Simulation summary

Task: estimate the r2SCAN+rVV10 result for Cu2BeSiTe4 (I-42m).
Answer: F_vib(50 K) 33 meV per atom, F_vib(100 K) 29 meV per atom, F_vib(200 K) 8 meV per atom, F_vib(298 K) -23 meV per atom, F_vib(600 K) -160 meV per atom and F_vib(1000 K) -401 meV per atom